When VIn15Sb8P8 (C2) is calculated with r²SCAN+rVV10, the ΔE_f is -0.23 eV/atom.

When holes in YAgSn (P6_3mc) is calculated with HSE06 + spin-orbit coupling, the thermoelectric power at room temperature and a carrier density of 1e+18 cm⁻³ is -13 μV/K, the thermoelectric power at room temperature and a carrier density of 1e+19 cm⁻³ is -13 μV/K, the thermoelectric power at room temperature and a carrier density of 1e+20 cm⁻³ is -12 μV/K and the thermoelectric power at room temperature and a carrier density of 1e+21 cm⁻³ is 11 μV/K.

When Zn2BeO3 (Imm2) is calculated with r2SCAN, the shear modulus is 65 GPa and the tensile modulus is 174 GPa.

We ran HSE06 on NaTlFe2Br8 (C2/m) and found that its magnitude of the largest Fe magnetic moment within atomic spheres is 3.92 Bohr magnetons and its magnitude of the largest Br magnetic moment within atomic spheres is 0.14 Bohr magnetons.

When SbOCl (P21/c) is measured, the density is 4.36 g/cm³ (single crystal, X-ray density from cell, X-ray diffraction). When SbOCl (P4/nmm) is calculated with r²SCAN+rVV10, the volumetric mass density is 5.42 g cm⁻³, the formation energy with respect to competing phases is 29 meV/atom and the cohesive energy of the solid is 3.63 eV/atom.

When SrSn3S4 (Pm) is calculated with HSE06, the ΔE_f is -0.88 eV/atom.

We ran r²SCAN+U on Ce2BrCl5 (Pm) and found that its energy above the convex hull is 4 meV/atom and its volumetric mass density is 4.10 g cm⁻³.

We ran HSE06 on substitutional Hg on the Cd site (Hg_Cd) (next to 2 S and 2 Se) in Cd3ZnS3Se (Amm2) (substitution level 1/12) and found that its computed widest DOS gap near the Fermi level E_F is 1.680 eV and its computed E_gap (HOMO-LUMO) is 1.680 eV.